Computed values

cubic CsGeBr₃ in Pm3̄m | PBEsol | conventional cell volume 163.4 Å³ | number of atoms in the cell 5
In₂Al₃P₄As in Imm2 | PBEsol | conventional cell volume (20 atoms) 454.5 Å³
HfNbSnS6 in R3 | LDA | conventional cell volume (hexagonal axes, Z = 3) 555.8 Å³
LaGaAsBi in C2221 | PBEsol | conventional cell volume 412.9 Å³ | number of atoms in the cell 16
Al4PSb3 in Cm | PBE | conventional cell volume 441.7 Å³ | number of formula units Z 2
SmN in P63mc | r²SCAN | conventional cell volume (4 atoms) 75.28 Å³
ErAuAg₄ in F4̄3m | HSE06 (remark: not the ground state) | conventional cell volume 475.9 Å³ | number of formula units Z 4 | volume per atom 19.83 Å³
AuCuSn2 in P-3m1 | PET-MAD-S 1.6 (machine-learned potential) | conventional cell volume (Z = 1) 82.88 Å³
BiVO₄ in I4₁/acd | PBEsol | conventional cell volume (Z = 16) 1345 Å³
CuNiSe₂ in P3m1 | PBEsol | conventional cell volume (12 atoms) 215.6 Å³ | volume per atom 17.97 Å³
Au3VTe4 in P-43m | PET-OMAD-S+D3(BJ) (machine-learned potential) | conventional cell volume 216.6 Å³ | number of formula units Z 1
cubic HfO2 in Fm-3m | PBEsol | conventional cell volume 127.0 Å³ | number of atoms in the cell 12
Ni4TiSnO8 in F-43m | MACE-MPA-0 (machine-learned potential) (remark: not the ground state) | conventional cell volume (Z = 4) 618.0 Å³
AgCuNiAl in F4̄3m | PBEsol | conventional cell volume 209.2 Å³ | number of atoms in the cell 16
Zn₂SnGeN₄ in Pc | PBEsol | conventional cell volume (16 atoms) 197.1 Å³
Fe₃GaGe₂ in Cmmm | r²SCAN | conventional cell volume 174.9 Å³ | number of atoms in the cell 12
KLiSe in P4/nmm | r²SCAN | conventional cell volume 146.1 Å³ | number of atoms in the cell 6
SnBi₂ in P3̄m1 | r²SCAN+rVV10 | conventional cell volume (3 atoms) 95.28 Å³
ilmenite-type MnSnO3 in R-3 | r²SCAN | conventional cell volume (hexagonal axes) 361.9 Å³ | number of formula units Z 6
TaNb₄C₄ in I4/m | r²SCAN | conventional cell volume 221.2 Å³ | number of atoms in the cell 18
hexagonal β-CuCNS | r²SCAN | conventional cell volume 135.5 Å³ | number of formula units Z 2
Cd₃HgS₂Se₂ in Pmm2 | r²SCAN | conventional cell volume (8 atoms) 217.9 Å³
Pb₆SSe₃Te₂ in Pmm2 | SOGGA | conventional cell volume (12 atoms) 349.8 Å³
orthorhombic HgO | PET-OMAD-S+D3(BJ) (machine-learned potential) | conventional cell volume 122.9 Å³ | number of atoms in the cell 8